{"compound": "NiSnF4", "space_group": "#2", "method": "HSE06 (on a learned potential's structures, which DFT didn't relax again where its forces were small, with any size correction from that potential's own relaxations, and in HSE06's lattice)", "migration barrier for F by vacancies along the easiest path, by HSE06 [eV]": 0.43}